Calculated properties

crystal, symmetry, method, computed band gap [eV]
orthorhombic BaMo₂O₅(SeO₃)₂, Cmc2₁, DFT-HSE06, 3.88